Simulation summary

compound  space group  method  mean linear thermal expansion at 300 K by r2SCAN [10⁻⁶/K]  mean linear thermal expansion from 300 to 1000 K by r2SCAN [10⁻⁶/K]  mean Grüneisen parameter at 300 K by r2SCAN  thermal pressure coefficient at 300 K by r2SCAN [MPa/K]  thermal expansion along a at 300 K by r2SCAN [10⁻⁶/K]  thermal expansion along b at 300 K by r2SCAN [10⁻⁶/K]
Mg2GeSiP4  I-4  r2SCAN, quasi-harmonic to first order  4.3  5.3  0.57  0.93  7.8  7.8